DFT results

- CrZrCN in R3m: rVV10 (remark: not the ground state) conventional cell volume (hexagonal axes) 132.5 Å³, number of atoms in the cell 12, volume per atom 11.04 Å³
- CdZnCl4 in Imma: r2SCAN+rVV10 conventional cell volume 562.1 Å³, number of formula units Z 4
- Pd5IrGeSi2 in Amm2: BLYP conventional cell volume (18 atoms) 290.4 Å³
- C34H24S2 in C2/c: r2SCAN+D3(BJ) conventional cell volume (Z = 4) 2333 Å³, volume per atom 9.719 Å³
- FrRb11(OCN)11(SCN) in P1: r2SCANh conventional cell volume (48 atoms) 914.9 Å³
- In2SeBr4 in I4/mmm: r2SCAN+SOC conventional cell volume 488.2 Å³, number of atoms in the cell 14, volume per atom 34.87 Å³
- SrGa2Sn2 in I4/mmm: DFT-r2SCAN conventional cell volume 259.4 Å³, number of atoms in the cell 10
- KNa2 in P-3m1: DFT-r2SCAN conventional cell volume (Z = 1) 146.7 Å³
- Ru2CoPtSi8 in R-3m: DFT-PBE conventional cell volume (hexagonal axes) 534.9 Å³, number of formula units Z 3, volume per atom 14.86 Å³
- GaAl3P2Sb2 in R3m: DFT-HSE06 conventional cell volume (hexagonal axes) 592.5 Å³, number of atoms in the cell 24
- Sc2AsS in C2/m: DFT-PBEsol conventional cell volume 147.5 Å³, number of atoms in the cell 8, volume per atom 18.44 Å³
- β-Dy2B4O9: DFT-r2SCAN conventional cell volume (Z = 2) 274.2 Å³, volume per atom 9.140 Å³
- Ba2Pd3O8 in R-3m: DFT-r2SCAN conventional cell volume (hexagonal axes) 594.0 Å³, number of formula units Z 3, volume per atom 15.23 Å³
- Ta2AgB3 in P-3m1: r2SCAN+rVV10 conventional cell volume 136.1 Å³, number of atoms in the cell 12
- face-centered cubic cobalt metal: MEAM (force field) conventional cell volume 44.23 Å³, number of atoms in the cell 4
- NaInThCl6 in P-31c: r2SCAN+rVV10 conventional cell volume (18 atoms) 570.8 Å³
- V10Sn3Si3 in P-62m: PET-OMAD-S (machine-learned potential) conventional cell volume 234.9 Å³, number of atoms in the cell 16, volume per atom 14.68 Å³
- Ca2PbTe3 in P4/nmm: r2SCAN+rVV10 conventional cell volume 394.0 Å³, number of atoms in the cell 12, volume per atom 32.83 Å³
- hcp Ir in P63/mmc: DFT-r2SCAN conventional cell volume (2 atoms) 28.53 Å³, volume per atom 14.27 Å³
- Cd2Sb2O7 (cadmium pyroantimonate) in Fd-3m: PET-OMAD-S+D3(BJ) (machine-learned potential) conventional cell volume 1083 Å³, number of formula units Z 8
- V2Rh in C2/m: DFT-r2SCAN conventional cell volume 160.6 Å³, number of atoms in the cell 12
- ScMgHfGaB5 in P-3m1: DFT-r2SCAN conventional cell volume (18 atoms) 203.2 Å³
- In2Ge2Te5 in Pm: r2SCAN+rVV10 conventional cell volume (Z = 1) 327.1 Å³
- NbSiC2 in P-3m1: rev-vdW-DF2 conventional cell volume (8 atoms) 94.19 Å³
- Ni2Cu4InSb in P-4m2: r2SCAN+rVV10 conventional cell volume (Z = 1) 106.4 Å³
- Th2Ni2SnBi in P-4m2: DFT-r2SCAN conventional cell volume (6 atoms) 144.0 Å³, volume per atom 24.00 Å³
- In3AlAsP3 in Pmm2: DFT-HSE06 conventional cell volume (8 atoms) 199.3 Å³, volume per atom 24.91 Å³
- Hg3Zn5S8 in Pm: PBE+D3(BJ) conventional cell volume 343.1 Å³, number of formula units Z 1
- Hf3SiN2 in P63/mmc: DFT-PBEsol conventional cell volume (Z = 2) 161.2 Å³
- MgC2 (magnesium dicarbide) in P42/mnm: vdW-DF-cx conventional cell volume 77.08 Å³, number of formula units Z 2
- BaPd2P4 in I4/mmm: rVV10 conventional cell volume (14 atoms) 290.3 Å³
- A15 V3Co: DFT-PBE conventional cell volume 100.2 Å³, number of formula units Z 2, volume per atom 12.52 Å³